Cu3Sn2O5 (P4/nmm, #129) | r²SCAN+rVV10 | ρ_calc 6.61 g/cm³ | E_compound − E_competing phases 333 meV per atom | cohesion energy 4.36 eV per atom
ordered CdSnAs0.5P1.5 (C2, #5) | r²SCAN+rVV10 | ρ_calc 5.06 g/cm³ | E_compound − E_competing phases 2 meV per atom | cohesion energy 3.08 eV per atom
Ge–Sb–Se glass (22 at.% Ge, 31 at.% Sb and 47 at.% Se) | r²SCAN+rVV10 (remark: a learned potential made the glass) | volumetric mass density 5.151 g/cm³ | tensile modulus 24.956 GPa | mean number of nearest neighbours 2.810 | bond length averaged over all bonds 2.592 Å | energy of formation -0.111 eV per atom
TlAuS2 (Cmcm, #63) | r²SCAN | ρ_calc 6.67 g/cm³ | E_compound − E_competing phases 50 meV per atom | cohesion energy 3.07 eV per atom
Ba3Al3N5 (P-1, #2) | r²SCAN+rVV10 | ρ_calc 5.29 g/cm³ | E_compound − E_competing phases 40 meV per atom | cohesion energy 5.05 eV per atom
RhZn2Al (I-4m2, #119) | r²SCAN | ρ_calc 7.933 g/cm³ | average nearest-neighbour interatomic distance 2.639 Å | lattice parameter a 3.732 Å | c 7.833 Å | mean Rh-site bond distance (CN = 12) 2.683 Å
aluminum zinc indium oxide glass (Zn/(Al+Zn+In) = 0.34, In/(Al+Zn+In) = 0.26) | r²SCAN+rVV10 (remark: a learned potential made the glass) | density d 5.01 g/cm³
Sr2MgIr2 (C2/c, #15) | r²SCAN | ρ_calc 7.98 g/cm³
SrCaSc2O5 (P21/m, #11), non-spin-polarized | r²SCAN | ρ_calc 4.22 g/cm³ | cohesion energy 6.41 eV per atom
LaLu3Co4Si4 (I4mm, #107) | r²SCAN | ρ_calc 8.049 g/cm³ | average nearest-neighbour interatomic distance 2.491 Å | lattice parameter a 5.436 Å | c 14.13 Å | mean nearest-neighbour (NN) distance of lanthanum for a coordination number of 8 3.051 Å | mean nearest-neighbour (NN) distance of lutetium for a coordination number of 8 2.857 Å
ordered PaSb0.5As0.5 (R-3m, #166) | r²SCAN+rVV10 | ρ_calc 10.40 g/cm³ | E_compound − E_competing phases 49 meV per atom | cohesion energy 5.75 eV per atom | D(E_F) 1.13 per eV per atom
AlZrMoS5 (R-3m, #166) | r²SCAN+rVV10 | ρ_calc 3.95 g/cm³ | E_compound − E_competing phases 23 meV per atom | cohesion energy 5.23 eV per atom | D(E_F) 0.24 per eV per atom
BaCaLa (P4/nmm, #129) | r²SCAN | ρ_calc 3.60 g/cm³
Ag3Mg2O3 (R-3m, #166) | r²SCAN | ρ_calc 7.22 g/cm³ | E_compound − E_competing phases 64 meV per atom | cohesion energy 4.06 eV per atom | D(E_F) 0.17 per eV per atom
VSi2O6 (C2/c, #15) | r²SCAN+U | ρ_calc 3.30 g/cm³ | E_compound − E_competing phases 64 meV per atom
Ni–Ta glass (51 at.% Ni and 49 at.% Ta) | r²SCAN (remark: a learned potential made the glass) | density d 13.8 g/cm³